With DFT (r2SCAN), we obtain for AlIr₂Sc (Fm3̄m) a C11 of 368 GPa, a C12 of 136 GPa and a C44 of 122 GPa.
With DFT (r2SCAN), we obtain for YSrO(001) surface (C2/m) (d_slab = 7.8 Å) a density of electronic states g(E) within roughly 0.2 eV on either side of the Fermi level of 0.743 states/eV per atom.